Calculated properties

Ca6SbO8 [Fm-3m, no. 225] was studied in r2SCAN, where its colour CIELAB (L*) equals 42, its colour CIELAB (a*) equals -4, its colour CIELAB (b*) equals 5 and its colour CIELAB (C*) equals 7.

Within r2SCAN, Cr2BiTlO8 [P-3, no. 147] is found to have a shear modulus of 11.7 GPa, a Young's modulus of 27.7 GPa, a Poisson ratio of 0.19, a density of 5.23 g/cm³, a hydrostatic bulk modulus of 13.7 GPa and a universal anisotropy index of 1.4.

PbCa5Te6 [C2/m, no. 12] was studied in r2SCAN+rVV10, where its nearest neighbours (Ca–Te) equals 3.15 Å and its nearest neighbours (Pb–Te) equals 3.23 Å.

Cu2HgSiTe2S2 [C2] was studied in r2SCAN + SOC (remark: The undoped crystal's own electrons and holes change the coefficient by 10 μV/K or more up to 10¹⁸ per cm³ at 600 K and up to 10¹⁹ at 900 K, and the second set's often at heavier doping and lower temperature too. Those values, of which some even have their sign reversed, hang on the gap, and on giving electrons and holes the same relaxation time. r2SCAN usually makes a gap too narrow. HSE06 gives these bands a gap of 0.96 eV), where its undoped conductivity over relaxation time (best conducting, 300 K) equals 0.0013 ×10¹⁸ per Ω m s, its undoped conductivity over relaxation time (best conducting, 600 K) equals 0.11 ×10¹⁸ per Ω m s, its undoped conductivity over relaxation time (best conducting, 900 K) equals 0.72 ×10¹⁸ per Ω m s, its undoped conductivity over relaxation time (second, 300 K) equals 0.00092 ×10¹⁸ per Ω m s, its undoped conductivity over relaxation time (second, 600 K) equals 0.096 ×10¹⁸ per Ω m s and its undoped conductivity over relaxation time (second, 900 K) equals 0.70 ×10¹⁸ per Ω m s.

Sn2Au2CaBa [P-3m1, no. 164] was studied in r2SCAN (remark: metallic, and in good metals electrons carry most of the heat), where its bulk over shear modulus equals 1.68, its longitudinal sound speed equals 3.47 km/s, its transverse sound speed equals 2.00 km/s, its mean sound speed equals 2.22 km/s, its Debye temperature equals 220 K and its minimum lattice thermal conductivity equals 0.46 W/(m K).

PtSr3 [P6322, no. 182] was studied in r2SCAN, where its shear modulus equals 11.8 GPa, its Young's modulus equals 30.0 GPa, its Poisson ratio equals 0.26, its density equals 4.48 g/cm³, its hydrostatic bulk modulus equals 21.1 GPa and its universal anisotropy index equals 0.06.

Within r2SCAN+U, SnCu3Ba4O9 [Pm-3n, no. 223] is found to have an energy above hull of 35 meV/atom, a density of 6.53 g/cm³ and a formation energy with spin-orbit coupling of -2.070 eV/atom.

Within r2SCAN with HSE06 band edges, silicon on the copper site in Cu2SiSe3 [Cc, no. 9] (site 4a at 0.01 0.25 0.5, in the growth that favours it most) (remark: further charges may be stable) is found to have a formation energy with Fermi level at valence band top (charge +3) of 1.63 eV, a formation energy with Fermi level at valence band top (charge +2) of 1.95 eV, a formation energy with Fermi level at valence band top (charge +1) of 2.10 eV, a formation energy with Fermi level at valence band top (charge 0) of 3.04 eV and a formation energy with Fermi level at valence band top (charge -1) of 3.84 eV.